Computed values

[DFT (r2SCAN)] Y₆RuAg₅ (Cmmm, No. 65): CIELAB lightness = 73, a* = 2, colour coordinate b* = 3, CIELAB chroma = 4
[r2SCAN+rVV10] Zr₃Se₂ (I4/mmm, No. 139): CIELAB lightness = 69, a* = 1, colour coordinate b* = 8, CIELAB chroma = 8
[DFT (r2SCAN)] ScTi₃Rh₁₂ (P4/mmm, No. 123): CIELAB lightness = 84, a* = 2, colour coordinate b* = 0.00, CIELAB chroma = 2
[DFT (r2SCAN)] ScZr₂NiCu₂Ga₃ (Amm2, No. 38): CIELAB lightness = 76, a* = 1, colour coordinate b* = -1, CIELAB chroma = 1
[DFT (r2SCAN)] Sc2NiAs (Amm2): CIELAB lightness = 76, a* = -4, colour coordinate b* = 3, CIELAB chroma = 5
[DFT (r2SCAN)] LaAg₂Al₂ (P4/nmm, No. 129): CIELAB lightness = 79, a* = -2, colour coordinate b* = 1, CIELAB chroma = 2
[DFT (r2SCAN)] BaZnSi (P6̄m2, No. 187): CIELAB lightness = 65, a* = 9, colour coordinate b* = -6, CIELAB chroma = 11
[DFT (r2SCAN)] Rh (metallic rhodium): CIELAB lightness = 93, a* = 0.00, colour coordinate b* = 4, CIELAB chroma = 4
[DFT (r2SCAN)] LaMg₃Pt₂ (Immm, No. 71): CIELAB lightness = 80, a* = 1, colour coordinate b* = 9, CIELAB chroma = 9
[DFT (r2SCAN)] Tb3Os (Pnma): CIELAB lightness = 78, a* = 1, colour coordinate b* = -1, CIELAB chroma = 1
[DFT (r2SCAN)] Mn2RhN (R3m): CIELAB lightness = 79, a* = 1, colour coordinate b* = 2, CIELAB chroma = 3
[DFT (r2SCAN)] BaNi₂P₂ (I4/mmm, No. 139): CIELAB lightness = 62, a* = 6, colour coordinate b* = -1, CIELAB chroma = 6
[DFT (r2SCAN)] Nb4AuIn (Cmmm): CIELAB lightness = 78, a* = 2, colour coordinate b* = 2, CIELAB chroma = 3
[DFT (r2SCAN)] Hf4Pd2In5 (P2/m): CIELAB lightness = 79, a* = 0.00, colour coordinate b* = 2, CIELAB chroma = 2
[r2SCAN+rVV10] TiSe₂ (titanium diselenide) (R3̄m, No. 166): CIELAB lightness = 63, a* = 18, colour coordinate b* = 7, CIELAB chroma = 19
[DFT (r2SCAN)] SrZnGe (P-6m2): CIELAB lightness = 75, a* = -5, colour coordinate b* = 21, CIELAB chroma = 22
[DFT (r2SCAN)] PdCu₅Zn₂ (Pbam, No. 55): CIELAB lightness = 87, a* = 1, colour coordinate b* = 10, CIELAB chroma = 11
[DFT (r2SCAN)] WRu₂Pt₄ (C2/m, No. 12): CIELAB lightness = 86, a* = 1, colour coordinate b* = 1, CIELAB chroma = 1
[r2SCAN+rVV10] Bi₃As (Pmm2, No. 25): CIELAB lightness = 90, a* = -2, colour coordinate b* = 0.00, CIELAB chroma = 2
[DFT (r2SCAN)] Cu₅Zn₂ (C2/c, No. 15): CIELAB lightness = 92, a* = 1, colour coordinate b* = 15, CIELAB chroma = 15
[DFT (r2SCAN)] PdPt8Cu2 (C2/m): CIELAB lightness = 89, a* = 0.00, colour coordinate b* = 3, CIELAB chroma = 4
[DFT (r2SCAN)] Sc₅Ru₄Ga (P4/mmm, No. 123): CIELAB lightness = 72, a* = -4, colour coordinate b* = 3, CIELAB chroma = 5
[DFT (r2SCAN)] Ti₃VIr₂ (P3̄m1, No. 164): CIELAB lightness = 82, a* = 0.00, colour coordinate b* = 1, CIELAB chroma = 1
[DFT (r2SCAN)] CaRh₆Si₄ (P6̄m2, No. 187): CIELAB lightness = 78, a* = -2, colour coordinate b* = 4, CIELAB chroma = 4
[DFT (r2SCAN)] BaRhAg2In4 (R-3m): CIELAB lightness = 75, a* = 5, colour coordinate b* = 4, CIELAB chroma = 6
[DFT (r2SCAN)] Sc₈C₃N (R3̄m, No. 166): CIELAB lightness = 63, a* = 10, colour coordinate b* = 5, CIELAB chroma = 11
[DFT (r2SCAN)] Ca₅Pt₄Ag (P4/mmm, No. 123): CIELAB lightness = 88, a* = -1, colour coordinate b* = 8, CIELAB chroma = 9
[DFT (r2SCAN)] Ca₂PdIn₃ (P6₃/mmc, No. 194): CIELAB lightness = 80, a* = -2, colour coordinate b* = 3, CIELAB chroma = 3
[DFT (r2SCAN)] MgNiSn₂ (Cmmm, No. 65): CIELAB lightness = 79, a* = 2, colour coordinate b* = -4, CIELAB chroma = 5
[DFT (r2SCAN)] SnGe7 (P-43m): CIELAB lightness = 72, a* = 2, colour coordinate b* = -1, CIELAB chroma = 2
[DFT (r2SCAN)] CuGeAs2 (I-42d): CIELAB lightness = 61, a* = 1, colour coordinate b* = -6, CIELAB chroma = 6
[DFT (r2SCAN)] TiVGeN (P3̄m1, No. 164): CIELAB lightness = 79, a* = 0.00, colour coordinate b* = 6, CIELAB chroma = 6